Calculated properties

Formula, Space group, Theory, Remark, Result
BaCuGa, "P4/nmm, #129", r2SCAN meta-GGA, -, cell volume (Z = 2) 177.8 Å³
RbSrCuF6, "Imma, #74", r2SCAN meta-GGA, -, unit-cell volume 582.5 Å³; number of atoms in the cell 36
Bi2Sb2Po2Te, "R-3m, #166", r2SCAN meta-GGA, -, "unit cell volume (hexagonal axes, 21 atoms) 744.5 Å³"
MgVP2O7, "C2, #5", r2SCAN+U, -, unit cell volume 240.7 Å³; number of formula units Z 2
LaYGe3, "Cmcm, #63", r2SCAN meta-GGA, -, volume of the unit cell (Z = 4) 472.0 Å³; volume per atom 23.60 Å³
NbRhCo2Ni2, "Imm2, #44", DFT (PBEsol), -, volume of the conventional unit cell 142.7 Å³; number of atoms in the cell 12
La3Pd7B2, R-3m, r2SCAN meta-GGA, -, cell volume V (hexagonal axes) 624.6 Å³; number of formula units Z 3
Na2Mg2Zr8Cd3N4, "P-3m1, #164", r2SCAN meta-GGA, -, unit cell volume (Z = 1) 367.8 Å³; volume per atom 19.36 Å³
Mg2Be2Al2Te7, "C2, #5", r2SCAN meta-GGA, -, unit-cell volume (Z = 2) 769.1 Å³
Sr2Te3, P-1, r2SCAN+rVV10, -, unit cell volume 185.9 Å³; number of atoms in the cell 5; volume per atom 37.19 Å³
Ag2AuAsSe4, "I-4, #82", HSEsol, -, unit-cell volume (Z = 2) 401.1 Å³
Hf2Ru, "I4/mmm, #139", DFT (PBEsol), -, unit cell volume (6 atoms) 107.5 Å³
Rb2CaF2I2, "I4/mmm, #139", r2SCAN meta-GGA, -, unit-cell volume (Z = 2) 412.5 Å³
Sc2SbTe, "R3m, #160", r2SCAN meta-GGA, -, "cell volume V (hexagonal axes, Z = 3) 309.2 Å³; volume per atom 25.77 Å³"
Lu2SeS, "P4/mmm, #123", r2SCAN meta-GGA, -, unit cell volume 82.68 Å³; number of formula units Z 1; volume per atom 20.67 Å³
WAl2, "I4/mmm, #139", DFT (PBEsol), -, cell volume 90.92 Å³; number of formula units Z 2
L12 PtCo3, -, r2SCAN meta-GGA, -, volume of the unit cell (4 atoms) 48.81 Å³
W2ZnO4, "Fd-3m, #227", DFT (PBEsol), -, unit cell volume 612.9 Å³; number of formula units Z 8; volume per atom 10.94 Å³
AgCuSb, "F-43m, #216", r2SCAN meta-GGA, -, unit cell volume (12 atoms) 233.7 Å³
AgAlSSe, "Cc, #9", PET-OMat-S (machine-learned potential), -, unit cell volume 373.6 Å³; number of formula units Z 4; volume per atom 23.35 Å³
SnGeSi3, "C2/m, #12", MACE-MPA-0 (machine-learned potential), -, unit-cell volume 471.3 Å³; number of formula units Z 4
cesium sodium gadolinium chloride double perovskite, -, DFT (PBE), -, unit cell volume (40 atoms) 1317 Å³; volume per atom 32.93 Å³
Mg3CdTe4, "P-4m2, #115", r2SCAN+rVV10, -, unit cell volume 269.4 Å³; number of atoms in the cell 8
silicon diselenide, "P2_1/c, #14", r2SCAN+rVV10, -, volume of the conventional unit cell 650.2 Å³; number of formula units Z 8
Hf2Nb2C3, "R-3m, #166", r2SCAN meta-GGA, -, unit cell volume (hexagonal axes) 277.0 Å³; number of atoms in the cell 21
Ca8Cr3N8, "C2/m, #12", r2SCAN meta-GGA, -, volume of the conventional unit cell 612.9 Å³; number of formula units Z 2
RbZr2Au3Ga3, "P-6m2, #187", r2SCAN+rVV10, -, unit cell volume (Z = 1) 197.5 Å³
Ag2YAsO4, "P2/m, #10", r2SCAN meta-GGA, -, unit-cell volume (Z = 1) 109.4 Å³
ZrGe2, Cmcm, SOGGA, -, volume of the conventional unit cell (12 atoms) 210.5 Å³; volume per atom 17.55 Å³
zinc metagermanate, "Amm2, #38", DFT (PBEsol), -, unit cell volume (Z = 2) 142.6 Å³; volume per atom 14.26 Å³
Tl2PbI3Cl, "Cm, #8", SevenNet-0 (machine-learned potential), doubtful: it relaxed to a cell whose proportions differ from the given one's by over 8%, unit cell volume 647.1 Å³; number of atoms in the cell 14
Y2Pt3Zn, "R-3m, #166", HSE06 hybrid DFT, -, cell volume (hexagonal axes) 331.9 Å³; number of formula units Z 3